{"compound": "CsLiSO₄", "space_group": "F4̄3m, cubic", "method": "DFT (r2SCAN)", "formation energy [eV/atom]": -2.1}
{"compound": "Ca₄ZnO₅", "space_group": "C2/m, monoclinic", "system": "carriers: both", "method": "HSE06 with spin-orbit coupling where it matters, averaged at 300 K, over all directions", "mean hole mass in HSE06 [mₑ]": 2.83}
{"compound": "ScRhCuSi₂ (100)", "space_group": "I4̄m2, tetragonal", "system": "5.7 Å film", "method": "HISS", "density of states within about 0.2 eV of the Fermi level [states/eV per atom]": 0.603}
{"compound": "Sc₃ZrSn₂C₂ (101̄1)", "space_group": "P3m1, trigonal", "system": "top layer Sc, then C", "method": "DFT (r2SCAN)", "work function [eV]": 2.8}
{"compound": "chalcopyrite InGaP₂", "system": "P self-interstitial (Pᵢ)", "method": "hybrid DFT (HSE06)", "transition level above valence band (+1/0) [eV]": 1.11, "transition level below conduction band (+1/0) [eV]": 0.85, "transition level above valence band (0/-1) [eV]": 1.33, "transition level below conduction band (0/-1) [eV]": 0.64}
{"compound": "Pt₅AlSi", "space_group": "P4/mmm, tetragonal", "method": "DFT (r2SCAN)", "width of hyperbolic range [eV]": 0.00, "mean interband ε2 from 800 to 2500 nm": 27}
{"compound": "Ca₄Hf₄O₁₁", "space_group": "Pm, monoclinic", "system": "at 600 K", "method": "DFT (r2SCAN)", "frequency below which heat is carried in 100 nm grains (50%) [cm-1]": 61, "frequency below which heat is carried in 100 nm grains (90%) [cm-1]": 352}
{"compound": "Pd2Hg5", "space_group": "P4/mbm", "method": "DFT (r2SCAN)", "reflectance (450 nm) [%]": 55, "reflectance (550 nm) [%]": 56, "reflectance (633 nm) [%]": 60, "reflectance (650 nm) [%]": 61}
{"compound": "InP/Hg0.25Mg0.75S0.0625Se0.9375 on InP(110)", "method": "HSE06 with spin–orbit coupling", "remark": "this method failed a lab check: barrier for electrons", "electron barrier from the first layer into the second [eV]": 0.100}
{"compound": "SrAu₃Zn", "space_group": "I4mm, tetragonal", "method": "DFT (r2SCAN)", "field gradient Vzz (Sr) [×10²¹ V/m²]": -0.24, "field gradient's asymmetry (Sr)": 0.00, "quadrupole coupling size (Sr) [MHz]": 1.77, "highest NQR line (Sr) [MHz]": 0.296, "field gradient Vzz (Zn) [×10²¹ V/m²]": -2.83, "field gradient's asymmetry (Zn)": 0.00}
{"compound": "SrCu₅Ga₇", "space_group": "Imm2, orthorhombic", "method": "DFT (r2SCAN)", "field gradient Vzz (Sr) [×10²¹ V/m²]": 1.33, "field gradient's asymmetry (Sr)": 0.98, "quadrupole coupling size (Sr) [MHz]": 9.80, "highest NQR line (Sr) [MHz]": 1.50}
{"compound": "GaPuO₃", "space_group": "Pnma, orthorhombic", "method": "r2SCAN+U", "field gradient Vzz (Ga) [×10²¹ V/m²]": -1.01, "field gradient's asymmetry (Ga)": 0.84, "quadrupole coupling size (Ga) [MHz]": 4.19, "highest NQR line (Ga) [MHz]": 2.33}